First-principles data

Ir2Si3S3 (#148) | derived from a search for surface states (r2SCAN) (remark: may differ on a face or cut of like energy) | semilocal Eg(surface)/Eg(bulk) 63 %